Simulation summary

DFT-r2SCAN predicts that Ca₂Pt₃CuSi₄ (P4̄m2) has a SC transition temperature (mu star = 0.10) of 2.1 K and a SC transition temperature (mu star = 0.16) of 0.78 K.

DFT-r2SCAN gives Cu6Zn (R-3) a SC transition temperature (mu star = 0.10) of 0.00 K and a SC transition temperature (mu star = 0.16) of 0.00 K.

DFT-PBEsol gives ZrTi₄N₆ (Cmcm) a SC transition temperature (mu star = 0.10) of 17 K and a SC transition temperature (mu star = 0.16) of 9.7 K.